Crystal & Space group & Theory & Result \\
\hline
scheelite-type BaWO₄ & #88 & r2SCAN & cell volume V 403.9 Å³; number of formula units Z 4 \\
alpha-Sn & #227 & LDA & cell volume V 274.0 Å³; number of atoms in the cell 8 \\
AuInSn & #8 & LDA & cell volume V 418.2 Å³; number of atoms in the cell 18 \\
CaGeSeO₆ & #149 & r2SCAN & cell volume V (9 atoms) 105.0 Å³ \\
MnFeGe2 & P6/mmm & LDA & cell volume V (Z = 3) 163.5 Å³ \\
CaCu₂ & #139 & r2SCAN & cell volume V 107.9 Å³; number of atoms in the cell 6; volume per atom 17.99 Å³ \\
Ba₆O₅ & #12 & r2SCAN & cell volume V 521.6 Å³; number of formula units Z 2 \\
Mn₃Fe₃C & #227 & PBE & cell volume V 1210 Å³; number of atoms in the cell 112 \\
argutite (GeO₂) & - & r2SCAN & cell volume V (Z = 2) 55.83 Å³ \\
LuCo₃CuC & #191 & r2SCAN & cell volume V 140.1 Å³; number of atoms in the cell 12; volume per atom 11.67 Å³ \\
Ba4SbTe2I & P2 & PET-OMat-S (machine-learned potential) & cell volume V 727.1 Å³; number of formula units Z 2 \\
Pt₂Ni & #164 & EAM (force field) & cell volume V (3 atoms) 40.69 Å³ \\